Computed values

MgHg2Te3 (Cc) was studied in r2SCAN meta-GGA, where its clamped-ion permittivity ε∞ computed with the r2SCAN functional equals 9.39.